Simulation summary

revPBE gives sanbornite (barium disilicate) an electronic permittivity of 2.68.
AM05 predicts that tetragonal MoV$_2$Ge$_2$ (space group P4/mbm, no. 127) has a volume of 14.1 Å³/atom.
hybrid DFT (HSE06) gives orthorhombic Mn$_2$Zn$_3$O$_7$ (space group Cmc2$_1$, no. 36) a calculated band gap of 1.97 eV.
DFT (r2SCAN) predicts that orthorhombic BeGeAsP (space group I2$_1$2$_1$2$_1$, no. 24) has a band gap's slope at 300 K of -0.26 meV/K, a band gap's zero point shift of -60 meV, a band gap's shift at 300 K of -109 meV, a band gap's change from 0 to 300 K of -49 meV and a mean electronic permittivity of 10.30.
DFT (r2SCAN) predicts that tetragonal Sn$_2$PtFeTa$_2$ (space group I-42d, no. 122) (at 600 kelvin) has a lattice thermal conductivity of 5.1 W/(m K), an isotopically pure lattice thermal conductivity of 5.1 W/(m K), a lattice thermal conductivity in 100 nm grains of 3.4 W/(m K), a lattice thermal diffusivity of 2.3 mm²/s, an isochoric heat capacity of 2.17 MJ/(m³ K) and a heat capacity weighted anharmonic linewidth percent of frequency of 1.1.
DFT (r2SCAN) predicts that MgPtIn4 (space group I4/mcm) has a formation energy of -0.37 eV/atom.
DFT (r2SCAN) predicts that orthorhombic TaAmN$_3$ (space group Pnma, no. 62) has a states at the Fermi level of 0.47 per eV per atom.
r²SCAN+rVV10 gives C10H12N8O4 (space group C2/c) an electron density of states mass of 12 m_e, an effective density of conduction states at 300 K of 1e+21 per cm³, a distance to the next conduction band of 0.00 eV, a hole mass of 24 m_e, a hole density of states mass of 17 m_e and an effective density of valence states at 300 K of 1.8e+21 per cm³.
DFT (r2SCAN) gives gold (remark: doubtful) a shear modulus (Hill average) of 18.27 GPa, a Young's modulus (Hill average) of 52.72 GPa, an elastic constant C11 of 168.1 GPa, an elastic constant C12 of 146.5 GPa, a Poisson's ratio (Hill average) of 0.443 and a longitudinal speed of sound in a polycrystal of 3.094 km/s. As measured, it has a shear modulus of 27.9 GPa (fcc), a Young's modulus of 79 GPa (fcc), a C11 of 186 GPa (fcc), a C12 of 157 GPa (fcc, single crystal, 298 K), a Poisson's ratio of 0.42 (hard drawn) and a longitudinal speed of sound of 3.24 km/s (approximate).
DFT (r2SCAN) gives tetragonal Ga$_6$CoCa (space group P4/mmm, no. 123) a unscreened plasma energy of free electrons of 5.21 eV, a least unscreened plasma energy over polarisations of 4.61 eV, a lowest plasmon of 14.29 eV, a sunlight absorbed by an opaque piece of 38 %, a daylight through a 10 nm film of 19 % and a width of hyperbolic range of 0.00 eV.
r²SCAN+rVV10 gives P-3m1 Ac2O3(01-11) on Fd-3m Si(100) a work of separation of 1.47 J/m², a shortest distance across of 1.67 Å and an interface dipole of -2.33 eV.
r²SCAN+rVV10 gives orthorhombic ZrMgBa$_2$S$_5$ (space group Cmc2$_1$, no. 36) a rms displacement along one axis at 0 K (Ba) of 0.040 Å, a rms displacement along one axis at 0 K (Mg) of 0.061 Å, a rms displacement along one axis at 0 K (Zr) of 0.042 Å and a rms displacement along one axis at 0 K (S) of 0.053 Å.
DFT (r2SCAN) gives the VB$_2$/4H-SiC(0001) metal-semiconductor junction an interface energy of 1.36 J/m².
r²SCAN with HSE06 band edges predicts that $\mathrm{V_{Si}}$ in monoclinic SrSi$_7$N$_{10}$ (space group Pc, no. 7) (2a position with (x, y, z) = (0.84, 0.4, 0.59)) has a unpaired electrons (charge -3) of 1 and a unpaired electrons (charge -4) of 0.00.
SCAN predicts that Pb7S2SeTe4 (space group R3m) (remark: doubtful: it includes the strain energy of another functional's geometry) has a formation energy of -0.48 eV/atom.
DFT (r2SCAN) predicts that orthorhombic Pt$_3$SrP (space group Cmcm, no. 63) has a mean interband ε2 from 800 to 2500 nm of 23.
r²SCAN+rVV10 with HSE06 band edges predicts that the LuNbO$_4$(010)/tetragonal GeO$_2$(100) interface has a valence offset (film less substrate) of 0.858 eV and a conduction offset (film less substrate) of 2.31 eV.
r²SCAN+rVV10 gives monoclinic C$_{10}$H$_6$N$_4$O$_4$S$_2$ (space group P2$_1$/c, no. 14) a field gradient Vzz (S) of -23.0 ×10²¹ V/m², a field gradient's asymmetry (S) of 0.91, a quadrupole coupling size (S) of 38.6 MHz and a highest NQR line (S) of 21.8 MHz.
r²SCAN+SOC predicts that BaSrAg$_{2}$Se$_{2}$F$_{2}$ (space group P4mm) has a undoped Seebeck coefficient (a, 900 K) of -373 μV/K and a undoped Seebeck coefficient (c, 900 K) of -944 μV/K.
DFT (r2SCAN) predicts that tetragonal Ni$_{12}$MnSi$_3$ (space group P4/mmm, no. 123) has a states at the Fermi level per eV per atom of its element (Mn 3d) of 0.22, a states at the Fermi level per eV per atom of its element (Ni 3d) of 0.70 and a states at the Fermi level per eV per atom of its element (Si 3p) of 0.16.
MACE-MPA-0 (machine-learned potential) predicts that tetragonal ZnHg$_2$CdTe$_4$ (space group I-4, no. 82) has a lowest optical phonon at the zone centre (negative if imaginary) of 27.60 cm⁻¹.
r²SCAN+SOC gives conduction electrons in C3H8CaNO7P (space group No. 4) a Seebeck coefficient at 900 K (doping 1e+18 per cm³) of -752 μV/K, a Seebeck coefficient at 900 K (doping 1e+19 per cm³) of -553 μV/K, a Seebeck coefficient at 900 K (doping 1e+20 per cm³) of -355 μV/K and a Seebeck coefficient at 900 K (doping 1e+21 per cm³) of -154 μV/K.
hybrid DFT (HSE06) gives monoclinic Zn$_2$Cd$_2$Mg$_2$Te$_5$S (space group C2, no. 5) a calculated smallest direct gap of 2.028 eV.
r²SCAN+rVV10 gives P4/mmm MnIr(101) on Fm-3m LaMg3(111) a work of separation of 3.20 J/m², a shortest distance across of 2.66 Å and a contact potential of 1.33 eV.
DFT (r2SCAN) gives monoclinic Sn$_2$Au$_3$Sr (space group C2/m, no. 12) a unscreened plasma energy of free electrons of 4.12 eV, a least unscreened plasma energy over polarisations of 3.38 eV, a lowest plasmon of 11.63 eV, a plasmonic quality −ε1/ε2 at 633 nm of 0.33, a sunlight absorbed by an opaque piece of 35 % and a daylight through a 10 nm film of 21 %.
hybrid DFT (HSE06) predicts that monoclinic V$_2$Gd$_5$O$_{12}$ (space group C2, no. 5) has a sizes of the largest moments within atomic spheres (Gd) of 6.88 μB and a sizes of the largest moments within atomic spheres (V) of 0.75 μB.
r²SCAN+rVV10 gives triclinic C$_{18}$H$_{22}$N$_8$O$_2$S$_2$ (space group P-1, no. 2) a volume of 9.1 Å³/atom.
hybrid DFT (HSE06) predicts that an orthorhombic silver antimony disulfide(100) slab (space group Pnma, no. 62) (film 6.2 angstroms in thickness) has a mean distance to the nearest neighbour of 2.511 Å, a distance between the film's outermost nuclei of 4.807 Å and a shortest distance between two atoms of 2.401 Å.
Boltzmann equation in r²SCAN+U gives rhombohedral WMn$_3$O$_6$ (space group R-3, no. 148) (remark: without scattering by spins) a ratio of the lattice thermal conductivity in r2SCAN+U at 300 K in the best direction to that in the worst of 1.15, a lattice thermal conductivity in r2SCAN+U at 300 K in the worst direction of 1.86 W/(m K) and a mean lattice thermal conductivity at 300 K by the Boltzmann equation in r2SCAN+U of 2.05 W/(m K).
DFT (r2SCAN) gives orthorhombic AlZr$_5$ (space group Cmmm, no. 65) an electrons per atom (filled shells, Zr 4d) of 3.1, a band centre from the Fermi level (filled shells, Zr 4d) of -1.44 eV, an electrons per atom (filled shells, Al 3p) of 2.5 and a band centre from the Fermi level (filled shells, Al 3p) of -2.18 eV.
DFT (r2SCAN) gives a tetragonal Os$_3$Nd$_2$CaSi$_9$(118) slab (space group I4mm, no. 107) a surface energy of 1.50 J/m2.
DFT (r2SCAN) gives trigonal zinc silicon nitride (space group P3m1, no. 156) an electron effective mass of 0.26 m_e.